r2SCAN meta-GGA predicts that Tb3Rh4Ge13 (Pm-3n) has a volume of the unit cell (40 atoms) of 720.8 Å³.
r2SCAN meta-GGA gives trigonal Cl6MgRbSb (P312) a volume of the unit cell (Z = 1) of 286.1 Å³.
r2SCAN meta-GGA gives NaO (P63/mmc) a volume of the unit cell (8 atoms) of 97.58 Å³ and a volume per atom of 12.20 Å³.
DFT (PBEsol) gives As2GaAl2N5 (R3m) a volume of the unit cell (hexagonal axes) of 387.1 Å³ and a number of formula units Z of 3.
r2SCAN meta-GGA gives orthorhombic AlBaF6Na (Pna21) a volume of the unit cell of 995.0 Å³ and a number of atoms in the cell of 72.
r2SCAN+D3(BJ)-ATM predicts that tetragonal AlAs2S8Sc (P-4) has a volume of the unit cell (12 atoms) of 297.3 Å³.
r2SCAN meta-GGA gives tetragonal HfSe2SiTi (P4/nmm) a volume of the unit cell of 188.5 Å³, a number of formula units Z of 2 and a volume per atom of 18.85 Å³.
HSE06+D3 gives triclinic C2H6N10O2 (P-1) a volume of the unit cell (20 atoms) of 180.9 Å³.
r2SCAN+rVV10 predicts that Cu2CoSiS4 (Pc) (remark: not the ground state) has a volume of the unit cell (Z = 2) of 278.6 Å³ and a volume per atom of 17.41 Å³.
HSE06 hybrid DFT predicts that hexagonal HfTe2Ti (P-62m) has a volume of the unit cell of 265.5 Å³ and a number of formula units Z of 3.
r2SCAN meta-GGA predicts that monoclinic CuIrO3 (P2/m) has a volume of the unit cell (Z = 8) of 434.8 Å³ and a volume per atom of 10.87 Å³.
HSE06 hybrid DFT gives BaB2GeO6 (R-3) a volume of the unit cell (hexagonal axes, 30 atoms) of 351.6 Å³.